Calculations on Lu incorporated on the Ca sublattice (LuCa) in Ca₂Bi₂Se₅ (#164) (1-in-8 replacement) with HSE06+D3(BJ) yield a substitution energy E_sub of 0.7 eV.
With r2SCAN+rVV10 with HSE06 band edges, we obtain for I4/mmm Ca4Sb2O(001) on Fm-3m CaO(100) an Ev(Ca₄Sb₂O) - Ev(CaO) of 2.62 eV and an Ec(Ca₄Sb₂O) - Ec(CaO) of -1.33 eV.
Calculations on Ag₂ZnIn₂S₅ (#8) with HSE06 yield a calculated smallest valence-to-conduction band separation at the same k-point of 1.24 eV.
Calculations on Ga₃AlN₂Sb₂ (#6) with r2SCAN+D3(BJ) yield an optical reflectivity at a wavelength of 589 nm of 49.68 %, an index of refraction at 589 nm of 2.193, an extinction coefficient κ (λ = 589 nm) of 2.690, an index of refraction at 193 nm of 1.381 and an extinction coefficient κ (λ = 193 nm) of 1.995.
Calculations on TlYFeCl₆ (#5) with r2SCAN+U+rVV10 yield a net magnetic moment μ of 0.4 Bohr magnetons per atom.
With r2SCAN + SOC, we obtain for In2TeS5 (P1) a VB spin splitting of 30 meV, a spin-orbit-induced spin splitting in the conduction band of 89 meV and a coefficient α of the linear-in-k spin splitting in the conduction band of 0.72 eV Å.
With r2SCAN, we obtain for barium cerium oxide (#74) an ion-clamped dielectric constant of 4.92, an ε0 − ε∞ of 24.9, a real part of the refractive index of 2.22, a birefringence Δn of 0.030, a sub-gap reflectivity R of 0.143 and an electronic polarizability of 11.6 Å³ per formula unit.
With r2SCAN, we obtain for Sr₂CaRuO₆ (#225) (remark: not the ground state) a bulk elastic modulus of 127 GPa.